compound; symmetry; system; functional; lowest optical phonon at the zone centre (negative if imaginary) [cm⁻¹]
LaPtGaN; No. 129; -; DFT-HSE06; 81.05
BaSrMo2O8; No. 6; +1.6% biaxial strain in the (100) plane; DFT-HSE06; 28.85